According to r2SCAN+U, Fe3(BO3)2 (Pnnm) (at 300 K) has a cubic-to-harmonic force ratio in percent at classical thermal displacements of 15, a four-phonon percentage of the total scattering rate of heat-carrying phonons of 6 and a percentage of lattice thermal conductivity from wave-like tunnelling of 11.

At the r2SCAN+rVV10 level, GeSeS (P21/c) (at 300 K) shows a cubic-to-harmonic force ratio in percent at classical thermal displacements of 17, a four-phonon percentage of the total scattering rate of heat-carrying phonons of 11 and a percentage of lattice thermal conductivity from wave-like tunnelling of 3.

According to DFT-r2SCAN, AgGeSiP₃ (Cm) (for T = 600 K) has a cubic-to-harmonic force ratio in percent at classical thermal displacements of 24, a four-phonon percentage of the total scattering rate of heat-carrying phonons of 18 and a percentage of lattice thermal conductivity from wave-like tunnelling of 2.

According to DFT-r2SCAN, CuCaGe₂O₆ (P2₁/c) (for T = 600 K) has a cubic-to-harmonic force ratio in percent at classical thermal displacements of 22, a four-phonon percentage of the total scattering rate of heat-carrying phonons of 16 and a percentage of lattice thermal conductivity from wave-like tunnelling of 39.

According to DFT-r2SCAN, Cu₃In₂P₄O₁₆ (P2₁/c) (for T = 600 K) has a cubic-to-harmonic force ratio in percent at classical thermal displacements of 19, a four-phonon percentage of the total scattering rate of heat-carrying phonons of 13 and a percentage of lattice thermal conductivity from wave-like tunnelling of 25.

According to DFT-r2SCAN, FeB (Cmcm) (for T = 600 K) has a cubic-to-harmonic force ratio in percent at classical thermal displacements of 20, a four-phonon percentage of the total scattering rate of heat-carrying phonons of 7 and a percentage of lattice thermal conductivity from wave-like tunnelling of 1.